DFT results

According to PBEsol, Zr6CuSn [Pm-3, No. 200] has a ΔHf of -0.23 eV/atom. At the r2SCAN level, SrCu2SiS4 [I-42m, No. 121] shows a theoretical slope of the minimum direct gap vs. ln(V/V0) of 5.24 eV and a bulk modulus (K) of 58.4 GPa. At the EV93 level, Mg2CdZnSe4 [Cm, No. 8] shows a relative permittivity εr (electronic contribution, averaged over directions) of 5.127 and an orientationally averaged refractive index in the long-wavelength limit of 2.264. At the r²SCAN+U+rVV10 level, Ni5ZrO4(BO3)2 [Pmc21, No. 26] shows a density of 5.32 g/cc and an energy relative to the most stable decomposition products of 58 meV/atom. At the r²SCAN+SOC level, a neutral Ta-on-Nb antisite defect in Ta4Nb [I4/m, No. 87] (niobium-rich, 25 atoms/cell) (remark: doubtful: it includes the strain energy of another functional's geometry) shows a defect formation energy of 0.03 eV. At the r²SCAN+rVV10 level, C6H20BGaO [P-1, No. 2] shows a Vzz(Ga) of -26.3 ×10²¹ V/m², an asymmetry parameter η of the Ga EFG tensor of 0.50, a Ga quadrupolar coupling magnitude of 109 MHz, a highest Ga NQR frequency of 56.7 MHz, a Vzz(B) of -1.09 ×10²¹ V/m² and an asymmetry parameter η of the B EFG tensor of 0.95. According to Tersoff (force field), zinc-blende SiGe [F-43m] (+2.25% uniaxial strain along [110]) has a lowest q = 0 optical phonon frequency ν_opt (minus sign if imaginary) of 429.0 cm-1. According to r2SCAN, Sc3ZnC2 [P63/mmc, No. 194] has a scandium 3d occupation number per atom of 1.8, a zinc 3d occupation number per atom of 10, a Zn 3d-band center vs. EF (occupied states) of -7.40 eV, a carbon 2p occupation number per atom of 3.5 and a C 2p-band center vs. EF (occupied states) of -1.65 eV. At the r2SCAN level, LaPt2Al4 [Pnma] shows a ħω_p of 3.60 eV, a vF,rms of 5.14 ×10⁵ m/s, a ρ0λ product of 20.6 ×10⁻¹⁶ Ω m², a ħω_p,min of 2.46 eV, a largest principal plasma frequency of 5.10 eV and a ρ × λ (best axis) of 11.1 ×10⁻¹⁶ Ω m². At the r2SCAN level, Au2CuAl [Cm, No. 8] shows a free-carrier plasma energy without interband screening of 7.46 eV, a minimum principal-axis bare plasma energy ħω_p,min of 6.89 eV, a Q_LSP (−ε′/ε″) at 633 nm of 0.94, a solar absorptance of an opaque sample of 28 %, a T_vis of a 10 nm film of 30 % and a hyperbolic bandwidth of 0.00 eV. According to r²SCAN+rVV10, F-43m GaP(110) on Pm-3m SrTiO3(110), fit 3 has an interface separation energy of 0.730 J m-2, a shortest interatomic distance across the interface of 1.62 Å and an interface dipole of 0.293 eV. At the r²SCAN+rVV10 with HSE06 band edges level, the ZrSeS/MoSSe vdW heterojunction shows a CBM of ZrSeS relative to MoSSe of -1.19 eV. At the r2SCAN level, YCo2Ge4 [Pnma, No. 62] shows a cell volume per atom of 15.5 Å3/atom. According to r2SCAN, V2CoPt6 [Fmmm] has a density of states at the Fermi level with spin-orbit coupling of 0.68 per eV per atom and a SOC-corrected cohesive energy of 5.43 eV/atom. According to r2SCAN, Ba2Ag5AmS6 [C2/m, No. 12] has an average Bader charge of Ag of 0.34 e, an average Bader charge of Ba of 1.49 e, an average Bader charge of Am of 1.74 e and an average Bader charge of S of -1.07 e. At the r²SCAN+rVV10 level, GeV2O7 [R-3c, No. 167] shows a theoretical direct band gap of 3.56 eV. According to r2SCAN, GaAl4N5 [Immm, No. 71] has a cell volume per atom of 8.5 Å3/atom. According to r²SCAN+rVV10 with HSE06 band edges, cubic Al(110)/rhombohedral Zn2SiO4(21-31) (remark: this method failed a lab check: a barrier's change between two metals on one substrate) has an electron injection barrier of 0.991 eV and a hole injection barrier of 3.86 eV. According to GW (G0W0 from r²SCAN), KAlTe2 [I4/mcm, No. 140] has a theoretical direct band gap of 3.14 eV, a Z factor at the valence band edge of 0.79, a Z_CBM of 0.79, a theoretical Eg (with SOC) of 2.93 eV and a theoretical spin-orbit-corrected direct band-gap energy of 3.13 eV. At the r2SCAN level, LaCoAs2 [P4/nmm, No. 129] shows a La 5d partial density of states at the Fermi level per eV per La atom of 0.50, a La 4f partial density of states at the Fermi level per eV per La atom of 0.10, a Co 3d partial density of states at the Fermi level per eV per Co atom of 0.85, an As 4s partial density of states at the Fermi level per eV per As atom of 0.022 and an As 4p partial density of states at the Fermi level per eV per As atom of 0.24. At the PET-OMat-S (machine-learned potential) level, GeSi11 [P-4m2, No. 115] shows a cell volume per atom of 20.7 Å3/atom. At the r²SCAN+rVV10 shifted to the HSE06 gap level, C19H15BrN2O [P-1, No. 2] shows a n(0) of 1.90, an electronic dielectric constant of 3.62, a real part of the complex refractive index at 589 nm of 2.05, a long-wavelength birefringence of 0.437, a birefringence Δn at 589 nm of 0.681 and a direct absorption edge (α = 1 μm⁻¹) of 2.57 eV. At the r²SCAN+rVV10 level, a monoclinic germanium phosphide(2 0 -1) slab [C2/m, No. 12] (top layer P, then 2 P) shows a cleavage energy of 20.5 meV Å⁻² and a mean of the two principal surface stresses (tension positive) of 0.4 N/m. At the r2SCAN level, CuZn2Ga [P4/mmm] shows an abs. cross section per particle volume (small sphere in water, 400–700 nm) of 7.6 μm²/μm³ and an abs. cross section per particle volume (small sphere in water, 700–1350 nm) of 2.5 μm²/μm³.